Computed values

Ti$_{5}$Hg$_{2}$Al$_{4}$ in I4/mmm by r2SCAN => unit cell volume 373.3 Å³, number of formula units Z 2
Bi3AsSe3 in P21/m by HSEsol => unit cell volume 409.2 Å³, number of formula units Z 2
Eu$_{3}$Ni$_{4}$Ga$_{4}$ in I$\bar{4}$3m by r2SCAN => unit cell volume (22 atoms) 407.2 Å³
ZnSnPAs in R3m by PBEsol => unit cell volume (hexagonal axes, 12 atoms) 282.6 Å³
NdCr2B6 in Immm by r2SCAN => unit cell volume (18 atoms) 171.4 Å³, volume per atom 9.520 Å³
CuGa3As2Se2 in P-4m2 by PBEsol+D3(BJ) => unit cell volume 174.0 Å³, number of formula units Z 1
vacancy-ordered double perovskite potassium hexabromostannate in Fm$\bar{3}$m by r2SCAN => unit cell volume 1207 Å³, number of atoms in the cell 36, volume per atom 33.53 Å³
Rh$_{4}$CuAl$_{5}$ in P$\bar{6}$m2 by r2SCAN+SOC => unit cell volume (Z = 1) 139.0 Å³
Ra4ZrTi2SnO12 in R3m by HSE06 => unit cell volume (hexagonal axes) 840.0 Å³, number of formula units Z 3
ZrTi$_{3}$B$_{4}$ in Pmm2 by PBEsol => unit cell volume 89.01 Å³, number of atoms in the cell 8
TiCu$_{6}$Al$_{6}$ in Immm by vdW-DF3-opt2 => unit cell volume (Z = 2) 353.7 Å³
ZnCd$_{3}$Hg$_{2}$O$_{6}$ in Cm by HSE06 => unit cell volume 345.9 Å³, number of atoms in the cell 24, volume per atom 14.41 Å³
V$_{2}$FeIr$_{9}$ in P4/mmm by PBEsol (remark: not the ground state) => unit cell volume 163.2 Å³, number of atoms in the cell 12
HfV$_{2}$TaN$_{4}$ in P3m1 by PET-OMAD-S (machine-learned potential) => unit cell volume (Z = 2) 154.2 Å³, volume per atom 9.636 Å³
SrAu$_{2}$O$_{4}$ in I4$_{1}$/a by r2SCAN+rVV10 => unit cell volume (28 atoms) 386.7 Å³
YPaO$_{4}$ in C2/m by r2SCAN => unit cell volume 309.6 Å³, number of formula units Z 4
Ir2AsO5 in Immm by r2SCAN+rVV10 => unit cell volume (Z = 2) 164.5 Å³
LiNi$_{2}$TeO$_{6}$ in R3 by r2SCAN+U => unit cell volume (hexagonal axes) 307.2 Å³, number of formula units Z 3
PbCdSe$_{2}$ in P6$_{3}$mc by r2SCAN => unit cell volume 244.4 Å³, number of formula units Z 2
CuAu-ordered Ga$_{2}$PAs by PBE+D3 => unit cell volume 88.64 Å³, number of formula units Z 1, volume per atom 22.16 Å³
TaMoS2Se2 in P2/m by r2SCAN+D3(BJ) => unit cell volume (12 atoms) 240.1 Å³
Ta2Nb2V2C5N in Pm by PBEsol => unit cell volume (Z = 1) 130.4 Å³
Na$_{12}$Nb$_{4}$O$_{15}$(O$_{2}$) in Cm by HSE06 => unit cell volume (66 atoms) 816.4 Å³, volume per atom 12.37 Å³
Li2Zn3GeP4 in P-42m by r2SCANh => unit cell volume (10 atoms) 173.4 Å³